First-principles data

- monoclinic CrKF3: r²SCAN+U K0 55 GPa
- Ni4TiAs2(211) surface [#136]: r2SCAN meta-GGA E_surf 1.46 J/m^2
- amorphous Nb0.9Sc0.1O2.4 on 4H-SiC: r²SCAN with hybrid band edges (remark: a learned potential made the glass) ΔEv (barrier for holes) 2.404 eV
- Ta3Mn2Rh [P4/mmm]: r2SCAN meta-GGA ε2 at 3 eV excluding the intraband (Drude) term 25, ε2 at 5 eV excluding the intraband (Drude) term 15
- Au2SrF8 [#97], at 300 K: r2SCAN meta-GGA phonon frequency at 50% of cumulative κ_lat (grain size 100 nm) 33 cm^-1, phonon frequency at 90% of cumulative κ_lat (grain size 100 nm) 128 cm^-1
- W2C [#60], dilute W-site Ti: r2SCAN meta-GGA heat of solution ΔH_sol at the solubility limit -0.25 eV, volume change of the host lattice -0.2 Å³ per solute atom
- Fe2VLiSi2 [#164]: r2SCAN meta-GGA maximum atomic magnetic moment μ_max 1.78 Bohr magnetons, magnetic polarization J 0.00 T, magnitude of the spin polarisation P at the Fermi energy 0.00 %, FM stabilisation energy against the most favourable competing order -69.2 meV per magnetic atom
- AuRuTa [#107]: DFT (PBEsol) mean atomic volume 16.0 Å3/atom
- delafossite CeKS2: r²SCAN+rVV10 electric field gradient Vzz at K -1.24 ×10²¹ V/m², quadrupole asymmetry parameter for potassium 0.00, unsigned quadrupole coupling constant (QCC) of K 1.80 MHz, highest nuclear quadrupole resonance frequency of potassium 0.901 MHz, electric field gradient Vzz at S 0.31 ×10²¹ V/m², quadrupole asymmetry parameter for sulfur 0.00
- BaCa2YAu4 [R-3m]: r2SCAN meta-GGA mean Bader effective charge QB of Ba 1.22 e, mean Bader effective charge QB of Ca 1.37 e, mean Bader effective charge QB of Y 1.73 e, mean Bader effective charge QB of Au -1.42 e
- SrBiSbO6 [P312], (2-1-12) surface: r2SCAN meta-GGA E_surf 1.18 J/m^2
- UFr2Br6 [#225]: r²SCAN+U occupation n_6d per U atom 2.3, occupation n_5f per U atom 2.8, uranium 5f band centre (filled states only, valence band top at zero) -0.73 eV, occupation n_4p per Br atom 5.4, bromine 4p band centre (filled states only, valence band top at zero) -1.88 eV
- Ta3B2S [#194]: r2SCAN meta-GGA DOS at the Fermi level 0.25 per eV per atom
- Fe2Ta4C [#227]: r2SCAN meta-GGA mean atomic volume 14.2 Å3/atom
- V3Si2O8 [#7]: r²SCAN+U maximum atomic magnetic moment μ_max 1.94 Bohr magnetons, magnetic polarization J 0.00 T, FM stabilisation energy against the most favourable competing order -93 meV per magnetic atom
- LuBiO4 [P2/c]: r2SCAN meta-GGA mean atomic volume 12.6 Å3/atom
- I41md NbAs(001) on Fd-3m YRh2(110), fit 4: r²SCAN+rVV10 shortest interfacial contact distance 2.35 Å
- Au2U(10-10) surface [#191], 16.6 Å film: DFT (PBEsol) (remark: not the ground state) E_vac − EF 4.76 eV
- Ga3Cu2Ba [#63]: r2SCAN meta-GGA ε2 at 0.5 eV excluding the intraband (Drude) term 35, ε2 at 0.75 eV excluding the intraband (Drude) term 20, ε2 at 1 eV excluding the intraband (Drude) term 25, ε2 at 1.25 eV excluding the intraband (Drude) term 42, ε2 at 1.5 eV excluding the intraband (Drude) term 38, ε2 at 2 eV excluding the intraband (Drude) term 26
- YbLiCs2I6 [#225]: r²SCAN+rVV10 absolute local spin moment on Yb including SOC 0.56 Bohr magnetons, total spin moment M_spin with spin–orbit coupling (SOC) 0.74 μB per formula unit
- Ga2Pt2Ca [#129]: r2SCAN meta-GGA ε2 at 0.5 eV excluding the intraband (Drude) term 94, ε2 at 0.75 eV excluding the intraband (Drude) term 63, ε2 at 1 eV excluding the intraband (Drude) term 46, ε2 at 1.25 eV excluding the intraband (Drude) term 35, ε2 at 1.5 eV excluding the intraband (Drude) term 24, ε2 at 2 eV excluding the intraband (Drude) term 16
- Al4Cu3Pt [#229]: LAK average DOS within approximately ±0.2 eV of the Fermi level 0.186 states/eV per atom
- Cs2AuIF8 [Immm]: r2SCAN meta-GGA shear modulus G 8.8 GPa, E-modulus 23.2 GPa, Poisson's ratio (μ) 0.32, crystal density 5.23 g cm⁻³, inverse volume compressibility 20.2 GPa, A^U 0.85
- NASICON-type NaHf2As3O12, O-site F, site 36f at 0.02 0.18 0.92, in the growth that favours it most: r²SCAN with HSE06 band edges (remark: further charges may be stable) ΔEf(q = +1) with the Fermi energy at the VBM -1.75 eV, ΔEf(q = -1) with the Fermi energy at the VBM 4.37 eV